| crystal | space group | system | functional | ion-clamped dielectric constant passed to AMSET |
|---|---|---|---|---|
| Ag2 Hg1 P8 | P2_1/c | temperature: 300, bands: hse06, carriers: holes, doping: 19 | perturbation theory (r²SCAN) | 12.4 |
| Ge2 Si1 Sn1 | I-42d | - | perturbation theory (r²SCAN) | 16.2 |
| As4 Cd3 Cu2 O16 | P1 | - | perturbation theory (r²SCAN+U) | 4.4 |
| AgIn2AsTe2 | Cc | temperature: 600, bands: hse06, carriers: electrons, doping: 19 | perturbation theory (r²SCAN) | 11.5 |
| Be1 Cu2 Sn1 Te4 | I-4 | - | perturbation theory (r²SCAN) | 13.2 |
| Ba1 O6 Rb1 W1 Y1 | F-43m | temperature: 900, bands: hse06, carriers: electrons, doping: 19 | perturbation theory (r²SCAN) | 4.3 |
| rutile ZnF2 | P4_2/mnm | temperature: 900, bands: hse06, carriers: holes, doping: 19 | perturbation theory (r²SCAN) | 2.4 |
| Ag1 Cu1 Ga1 In1 Te4 | I-4 | - | perturbation theory (r²SCAN) | 10.9 |